When La6NSe3S2 [No. 12] is calculated with r2SCAN+rVV10, the reflectivity at 450 nm is 15 %, the reflectivity at 550 nm is 10 %, the reflectivity at 633 nm is 37 % and the reflectivity at 650 nm is 44 %. We ran rSCAN on CaAg2Se2 [P-3m1] and found that its calculated lowest direct bandgap is 0.982 eV. When Ti4CrCo3 [No. 123] is calculated with r2SCAN, the density of states at the Fermi level is 0.55 per eV per atom. When a film of orthorhombic YSi (001) on orthorhombic NiSi (001), coincidence cell 2 is calculated with r2SCAN+rVV10, the work of separation (WoS) is 2.78 J/m2, the smallest cross-interface atomic separation is 2.31 Å and the Φ(film) − Φ(substrate) is -1.31 eV. We ran PBEsol on Sc3VP4 [P3m1] and found that its lowest ω_opt(Γ) (< 0 if imaginary) is 124.4 cm-1. When Y3RhO6 [No. 148] is calculated with r2SCAN, the bulk modulus of elasticity is 144 GPa. When Zr4SnTe5 [C2/m] is calculated with r2SCAN+rVV10, the mean Bader charge on zirconium atoms is 1.61 e, the mean Bader charge on tin atoms is -1.53 e and the mean Bader charge on tellurium atoms is -0.99 e. We ran PBEsol+DMFT on Ti2Co4CuRh [No. 123] (at a pressure of 10 GPa) and found that its largest local d moment surviving at long times in the paramagnet is 0.298 μ_B, its largest instantaneous d-shell moment m_inst is 1.621 μ_B and its ratio of the quasiparticle effective mass to the band mass is 1.497.